## Ba3Ge2N2 in P2_1/m, No. 11
r²SCAN+rVV10 results
cell volume V (14 atoms): 358.1 Å³